We ran HSE12 on tetragonal Nb2Pt in I4/mcm, No. 140 and found that its unit-cell volume is 209.5 Å³ and its number of formula units Z is 4. We ran r2SCAN on monoclinic Ca2NiGe2 in C2/m, No. 12 and found that its unit cell volume (20 atoms) is 413.2 Å³. When orthorhombic Ba2SrTe3 in Immm, No. 71 is calculated with r2SCAN+rVV10, the volume of the conventional unit cell is 493.7 Å³ and the number of atoms in the cell is 12. When tetragonal CaMn2As2 in P4/nmm, No. 129 is calculated with SevenNet-0 (machine-learned potential) (remark: not the ground state), the conventional cell volume (Z = 2) is 182.7 Å³ and the volume per atom is 18.27 Å³. When rhombohedral MgSc2ZrO6 in R3, No. 146 is calculated with SevenNet-0 (machine-learned potential), the cell volume (hexagonal axes) is 359.6 Å³ and the number of atoms in the cell is 30. When cubic PdCu4Sb in F-43m, No. 216 is calculated with WC, the volume of the conventional unit cell is 329.3 Å³, the number of formula units Z is 4 and the volume per atom is 13.72 Å³. We ran r2SCAN+U on monoclinic PbMg7Ni16O32 in C2, No. 5 and found that its volume of the unit cell is 1141 Å³, its number of formula units Z is 2 and its volume per atom is 10.19 Å³. We ran rev-vdW-DF2 on trigonal TiPtS2Se2 in P-3m1, No. 164 and found that its unit-cell volume (Z = 1) is 121.9 Å³ and its volume per atom is 20.32 Å³. We ran r2SCAN on rhombohedral Ca5Al9 in R-3m, No. 166 and found that its conventional cell volume (hexagonal axes, Z = 3) is 945.4 Å³. When cubic VRh7 in Fm-3m, No. 225 is calculated with LDA, the cell volume V is 420.3 Å³ and the number of formula units Z is 4. When orthorhombic CoGa2 in Cmcm, No. 63 is calculated with r2SCAN+rVV10, the unit cell volume is 479.1 Å³ and the number of formula units Z is 12. We ran r2SCAN on Fe3Al in Fm-3m and found that its volume of the unit cell is 193.0 Å³, its number of atoms in the cell is 16 and its volume per atom is 12.06 Å³.